Computed values

Q: What does r2SCAN give for HfPd5 [Cmmm]?
A: The unit-cell volume (12 atoms) is 186.7 Å³.

Task: estimate the r2SCAN+rVV10 result for YRh2Si [P63/mmc].
Answer: unit cell volume 392.9 Å³ and number of formula units Z 6

Task: estimate the HSE06 result for Al3Ni2Ru [P-3m1].
Answer: cell volume 73.53 Å³ and number of formula units Z 1

Task: estimate the PET-OMAD-S (machine-learned potential) result for Ga3HfPt3Zr2 [Amm2].
Answer: volume of the conventional unit cell 308.6 Å³ and number of formula units Z 2

Task: estimate the r2SCAN result for Ba2FeSbO6 [P-3m1].
Answer: conventional cell volume (30 atoms) 414.0 Å³ and volume per atom 13.80 Å³

Q: What does PBEsol give for Ni6Ag2Sn4BiSb [P1]?
A: The unit cell volume (Z = 1) is 242.0 Å³.

Q: What does HSE06 give for luzonite-type InGa3P4 [P-43m]?
A: The volume of the conventional unit cell (8 atoms) is 173.1 Å³.

Q: What does PBEsol give for AgAuCaSr [Amm2]?
A: The cell volume (Z = 2) is 217.7 Å³.

Task: estimate the r2SCAN result for LiO2V [P6_3mc].
Answer: cell volume V 70.48 Å³ and number of formula units Z 2

Q: What does r2SCAN+rVV10 give for manganese difluoride [P-3m1]?
A: The cell volume V (Z = 1) is 38.55 Å³.

Task: estimate the r2SCAN result for PS3Y3 [R3c].
Answer: unit cell volume (hexagonal axes, 42 atoms) 883.7 Å³ and volume per atom 21.04 Å³

Task: estimate the PBE result for F2Mg9S8 [R-3m].
Answer: conventional cell volume (hexagonal axes) 954.2 Å³, number of formula units Z 3 and volume per atom 16.74 Å³

Task: estimate the SevenNet-0 (machine-learned potential) result for AlCuTe4Zn2 [C2].
Answer: unit cell volume (16 atoms) 460.2 Å³

Task: estimate the HSE12 result for Nb4Ga3 [P6/mmm].
Answer: cell volume 113.4 Å³ and number of formula units Z 1

Task: estimate the r2SCAN result for Co6Ge2Mn3P [P-3m1].
Answer: volume of the conventional unit cell (Z = 1) 135.2 Å³ and volume per atom 11.27 Å³

Q: What does r2SCAN give for AcGa5HfLa4O18Sr [P3]?
A: The unit cell volume is 366.3 Å³ and the number of formula units Z is 1.